Simulation summary

Within DFT-r2SCAN, Ge3 La2 Pd4 Y1 [No. 115] is found to have a C11 of 131 GPa, a C12 of 71.4 GPa, a C13 of 90.2 GPa, a C33 of 122 GPa and a C66 of 38.6 GPa.
Cu10 Fe1 Ge5 S20 Zn4 [No. 5] was studied in DFT-r2SCAN, where its C46 equals 0.6 GPa.
Within DFT-r2SCAN, ordered Ge₀.₁₂₅Si₀.₈₇₅O₂ [No. 152] is found to have a C11 of 81.7 GPa, a C12 of 14.5 GPa, a C13 of 16.4 GPa, a C33 of 109 GPa, a C44 of 56.3 GPa and a C14 of 15.1 GPa.
cubic perovskite RbPdF₃ was studied in DFT-r2SCAN, where its C11 equals 153 GPa, its C12 equals 36.0 GPa and its C44 equals 18.8 GPa.